Computed values

Al2 Cu2 Ni1 Pd1 Ti2 (P-4m2) | r2SCAN | small-sphere absorption in water over the 400–700 nm range: 14 μm²/μm³ | small-sphere absorption in water over the 700–1350 nm range: 5.8 μm²/μm³
Al3 Cu1 Sn2 Zr3 (P-62m) | PET-MAD-S 1.6 (machine-learned potential) | formation energy from the elements: -0.43 eV per atom
PdPt5Zn6 (P2/m) | r2SCAN | modulus of rigidity: 71.2 GPa | modulus of elasticity: 190 GPa | Poisson ratio (ν): 0.33 | crystallographic density Dx: 14.5 g/cm^3 | bulk modulus: 191 GPa | universal elastic anisotropy (AU): 0.61
(101) As1 Gd1 O1 Zn1 surface (P4/nmm), As termination above ZnO | r2SCAN | As surface-atom displacement along the outward normal, referenced to the slab center: 0.10 Å
NaPaN2 (I41/amd) | r2SCAN | formation energy from the elements: -1.44 eV per atom
amorphous Al54La31Si15 oxide | r2SCAN (remark: a learned potential made the glass) | dielectric constant κ (static): 13.116
Bi2Te3(0001)/FeGa3(111) interface | r2SCAN+rVV10 with HSE06 band edges | valence-band offset (Bi2Te3 minus FeGa3): 0.207 eV | conduction-band offset (Bi2Te3 minus FeGa3): -0.452 eV
Rb2 S6 Sc2 Sn1 (C2/m) | HSE06 | calculated VBM–CBM gap: 2.20 eV
Al1 In1 Sr1 (Pnma) | r2SCAN | per-atom electron population of the occupied In(5s) states: 1.2 | indium 5s band centre (filled states only, Fermi level at zero): -6.17 eV | per-atom electron population of the occupied In(5p) states: 2.6 | indium 5p band centre (filled states only, Fermi level at zero): -2.57 eV | per-atom electron population of the occupied Al(3p) states: 2.4 | aluminum 3p band centre (filled states only, Fermi level at zero): -2.65 eV
F3 Fe1 In1 (Pm-3m) | BEEF-vdW | DOS within ~0.4 eV of EF: 0.690 states/eV per atom | spin polarization around the Fermi energy: -100 % | largest single-site spin moment (m_max): 3.684 μB
Pm-3m CsAu(100) on I4mm Pb2ZrTiO6(110) [perovskite (100)] | r2SCAN+rVV10 | work per unit area to separate the interface into two free surfaces: 0.590 J m⁻² | shortest film–substrate distance: 2.98 Å | interface dipole (ID): -2.69 eV
In5 Ir2 Y1 (Immm) | r2SCAN | free-carrier plasma energy without interband screening: 4.27 eV | lowest unscreened intraband plasma energy over electric-field directions: 3.94 eV | lowest-energy plasmon: 13.35 eV | absorptance averaged over the solar spectrum in the opaque limit: 43 % | T_vis of a 10 nm film: 24 % | spectral width of the indefinite-permittivity range: 0.00 eV
Hf1 O4 Zr1 (Pc), La_Hf–Al_Zr complex, alloy in an ordered configuration | HSE06 (remark: the host may rearrange around Al_Zr–La_Hf(+2); the host may rearrange around Al_Zr–La_Hf(+1)) | (+/2+) defect level above the top of the valence band: 0.44 eV | (+/2+) defect level below the bottom of the conduction band: 5.15 eV
RuPd7 (Fm-3m) | r2SCAN | Drude plasma frequency: 3.43 eV | rms Fermi velocity ⟨v_F²⟩^(1/2): 2.27 ×10⁵ m/s | ρ·λ: 11.4 ×10⁻¹⁶ Ω m²
Ga1 N1, point defect H_i | HSE06 | (-/+) defect level above the top of the valence band: 2.83 eV | (-/+) defect level below the bottom of the conduction band: 0.37 eV
Cu3MgV4O14 (P1) | r2SCAN | hull distance: 4 meV per atom | atomisation energy per atom: 5.37 eV per atom | crystallographic density Dx: 3.64 g/cm^3
Ga2 Te5 (I4/m), for T = 300 K | r2SCAN+rVV10 | phonon thermal conductivity: 3.1 W/mK | phonon thermal conductivity of the isotopically pure crystal: 3.2 W/mK | phonon thermal conductivity κph in grains of size 100 nm: 1.9 W/mK | phonon thermal diffusivity Dph: 2.4 mm²/s | constant-volume heat capacity: 1.28 MJ/(m³ K) | Cv-weighted anharmonic phonon linewidth as % of frequency: 1.2
As1 Ga1 In5 P5 (P3m1), under biaxial strain of +1% in the (11-20) plane | GFN1-xTB (tight binding) | strain-induced change in total energy: 1.720 meV per atom | average in-plane stress (tensile positive): 1.090 GPa
As1 S1 Y1 (Pnma) | r2SCAN | crystallographic density Dx: 5.13 g/cm^3 | atomisation energy per atom: 5.01 eV per atom
Ba1 Cu2 Te2 (Pnma), point defect V_Cu× | r2SCAN+rVV10 | change in total cell magnetization due to one vacancy: 0.00 μB
Ba2YRe2Co2Si4 (I-4m2) | r2SCAN | magnetic moment: 0.00 Bohr magnetons per atom
SrAlSi (P-6m2), (10-10) surface, ending in Sr over Si | r2SCAN | vacuum work function: 1.71 eV
CoSn2O5 (Cmcm), (110) surface, ending in 2 O over O, from the bulk band edges | r2SCAN+U | surface ionization potential: 6.18 eV
Hf2AlSi2 (Immm), neutral Si vacancy, 30-atom cell | PBEsol | DOS within ~0.4 eV of EF: 0.362 states/eV per atom